Within r2SCAN, Nb₂Co₃Cu (space group No. 166) is found to have a unit cell volume (hexagonal axes) of 228.0 Å³ and a number of formula units Z of 3.
Within r2SCAN, Mg2Ni4GaSn (space group P4/mmm) is found to have a unit cell volume (8 atoms) of 107.3 Å³.
Within WC, ZrRhCuIn (space group No. 216) is found to have a unit cell volume of 263.8 Å³ and a number of formula units Z of 4.
Within r2SCAN, TaNiIr (space group No. 12) is found to have a unit cell volume of 171.4 Å³ and a number of formula units Z of 4.
Within rev-vdW-DF2, Al₄P₃Bi (space group No. 160) is found to have a unit cell volume (hexagonal axes) of 559.8 Å³ and a number of formula units Z of 3.
CeIn (space group No. 123) was studied in LDA, where its unit cell volume (Z = 1) equals 48.04 Å³ and its volume per atom equals 24.02 Å³.
Within r2SCAN+rVV10, K₂Cd₃Ge₂S₈ (space group No. 5) is found to have a unit cell volume of 743.1 Å³ and a number of formula units Z of 2.
Within PET-OMAD-S+D3(BJ) (machine-learned potential), cadmium chloride (CdCl₂) (space group No. 115) is found to have a unit cell volume of 79.61 Å³ and a number of formula units Z of 1.
Within PET-OMAD-S (machine-learned potential), SiO2 (space group P21/c) is found to have a unit cell volume (72 atoms) of 1185 Å³ and a volume per atom of 16.46 Å³.
CdFeRh4Al2 (space group P4/mmm) was studied in MACE-MPA-0 (machine-learned potential), where its unit cell volume (Z = 1) equals 115.6 Å³.
Within r2SCAN+rVV10, La₂YMnO₆ (space group No. 14) is found to have a unit cell volume (Z = 2) of 276.2 Å³.
Within r2SCAN, SrLaIn₂ (space group No. 47) is found to have a unit cell volume of 127.9 Å³ and a number of formula units Z of 1.